Computed values

epsilon-In<sub>2</sub>S<sub>3</sub> | HSE06 | conventional cell volume (hexagonal axes, Z = 6): 663.3 Å³
NbNiZn<sub>2</sub> (space group I4/mmm, #139) | r2SCAN | cell volume V (16 atoms): 223.8 Å³
TlTe (space group I4/mcm, #140) | MACE-MPA-0 (machine-learned potential) | volume of the unit cell: 1113 Å³ | number of formula units Z: 16 | volume per atom: 34.77 Å³
In2NTe (space group R-3m) | PBE | unit cell volume (hexagonal axes): 252.3 Å³ | number of formula units Z: 3